| formula | symmetry | functional | remark | result |
|---|---|---|---|---|
| lithium cobalt palladium fluoride (LiCoPdF6) | P-31c, no. 163 | DFT-PBE | - | conventional cell volume 207.2 Å³; number of atoms in the cell 18; volume per atom 11.51 Å³ |
| SnGe2Si5 | Pmm2 | GFN1-xTB (tight binding) | - | conventional cell volume 189.3 Å³; number of atoms in the cell 8 |
| rubidium iron fluoride (Rb2FeF4) | I4/mmm, no. 139 | r2SCAN+U | - | conventional cell volume 243.5 Å³; number of formula units Z 2; volume per atom 17.39 Å³ |
| silver iodide-IV | - | optB88-vdW | - | conventional cell volume 127.0 Å³; number of formula units Z 2; volume per atom 31.74 Å³ |
| cotunnite HfO2 | Pnma | optB88-vdW | - | conventional cell volume (12 atoms) 118.0 Å³; volume per atom 9.835 Å³ |
| Pd-Ag compound PdAg3 | Pmmn, no. 59 | EAM (force field) | - | conventional cell volume (8 atoms) 131.6 Å³ |
| α-LiSiON | - | DFT (r2SCAN) | - | conventional cell volume (16 atoms) 156.3 Å³; volume per atom 9.770 Å³ |
| mariinskite (beryllium chromite) | - | r2SCAN+U | - | conventional cell volume (28 atoms) 253.7 Å³; volume per atom 9.060 Å³ |
| tantalum titanium vanadium nitride (Ta4TiVN6) | P-6, no. 174 | r2SCAN+SOC | - | conventional cell volume (Z = 1) 130.0 Å³ |
| Ta2PdSi2 | Immm | MS1 | - | conventional cell volume 148.8 Å³; number of formula units Z 2 |
| rubidium sodium cobalt fluoride (Rb2NaCoF6) | Fm-3m, no. 225 | r2SCAN+rVV10 | - | conventional cell volume 556.0 Å³; number of atoms in the cell 40 |
| Li2BaTe2 | I4/mmm | hybrid DFT (HSE06) | - | conventional cell volume (Z = 2) 283.2 Å³; volume per atom 28.32 Å³ |
| ordered In0.25Al0.75As | I-42m, no. 121 | DFT (r2SCAN) | - | conventional cell volume (16 atoms) 385.8 Å³; volume per atom 24.11 Å³ |
| TaNiB | P-62m | DFT (r2SCAN) | - | conventional cell volume 98.01 Å³; number of formula units Z 3 |
| CaFeSb2O6 | R3, no. 146 | DFT (r2SCAN) | doubtful: the cell isn't fully relaxed | conventional cell volume (hexagonal axes) 412.1 Å³; number of atoms in the cell 30 |
| Ru2Ni6Si3Ge | Pm, no. 6 | DFT (r2SCAN) | - | conventional cell volume 140.1 Å³; number of atoms in the cell 12 |
| Cu3AsP | R-3m, no. 166 | r2SCAN+rVV10 | - | conventional cell volume (hexagonal axes) 904.8 Å³; number of formula units Z 12 |
| rubidium palladium thallium hydride (RbPdTlH2) | P-6m2, no. 187 | r2SCAN+rVV10 | - | conventional cell volume (Z = 1) 108.2 Å³ |
| niobium molybdenum oxide (Nb2MoO8) | Cm, no. 8 | DFT (r2SCAN) | - | conventional cell volume 309.3 Å³; number of atoms in the cell 22 |
| delta′-niobium nitride | P6_3/mmc, no. 194 | DFT-PBE | - | conventional cell volume (4 atoms) 43.39 Å³ |
| Na3AgBr3I | Pm-3m, no. 221 | DFT-PBEsol | - | conventional cell volume 211.5 Å³; number of atoms in the cell 8 |
| VGeSi | F222, no. 22 | SevenNet-l3i5 (machine-learned potential) | - | conventional cell volume (Z = 8) 332.2 Å³ |
| GaB3N4 | P-43m | PBEsol+D3 | - | conventional cell volume 57.63 Å³; number of atoms in the cell 8 |
| cesium platinum iodide (Cs3PtI) | P-6m2, no. 187 | r2SCAN+rVV10 | - | conventional cell volume 228.8 Å³; number of atoms in the cell 5 |